First-principles data

PbCuPt2O6 in Cmmm
functional: mTASK
remark: another spin order may be lower
magnetic moment: 0.72 μB/formula unit

BaBe2O3 in Cmcm
functional: DFT-r2SCAN
magnetic moment: 0.00 μB per formula unit

GeFe4O7 in P3
functional: DFT-r2SCAN
remark: another spin order may be lower
M_tot: 1.00 μB per formula unit

Pt2Cu5 in C2/m
functional: DFT-r2SCAN
magnetic moment: 0.00 μB/formula unit

Ba3In2O5I2 in I4/mmm
functional: DFT-PBE
total magnetic moment per formula unit: 0.00 μB

TmCuS2 in P3m1
functional: DFT-r2SCAN
remark: 4f moments left out
net magnetic moment: 0.00 μB/formula unit

HfZrIr2Co2Tl2 in P-4m2
functional: DFT-HSE06
remark: another spin order may be lower
total magnetic moment: 2.30 μB per formula unit

Zr2VN3 in Immm
functional: DFT-PBEsol
remark: other calculations of this phase find no net moment
total spin moment: 1.15 μB/formula unit